Simulation summary

* monoclinic thulium ruthenium fluoride TmRuF7 (P21/m): r2SCAN (remark: 4f levels left out) E_hull 0.0 meV/atom, mass density 5.26 g cm⁻³, net non-4f magnetic moment 0.00 μB per formula unit
* monoclinic C10H16ClNO4 (P21/m): r2SCAN+rVV10 E_hull 406 meV/atom, cohesive energy 4.29 eV atom⁻¹, mass density 1.48 g cm⁻³
* monoclinic potassium manganese uranium selenide K3Mn2USe6 (C2/m): r2SCAN+rVV10 E_hull 18 meV/atom, cohesive energy 3.97 eV atom⁻¹, mass density 4.95 g cm⁻³, heat of formation with spin-orbit effects included -1.320 eV atom⁻¹
* monoclinic GeV2Br6 (C2/m): r2SCAN+U+rVV10 E_hull 13 meV/atom, mass density 4.49 g cm⁻³